1. LiCrSi2O6 (P21/c): r²SCAN+U energy above hull 0.0 meV/atom, density 3.47 g/cm³
2. RuAg₃I₂F₆ (C2/m): r²SCAN energy above hull 0.0 meV/atom, cohesive energy 3.23 eV/atom, density 5.39 g/cm³, formation energy with spin-orbit coupling -1.337 eV/atom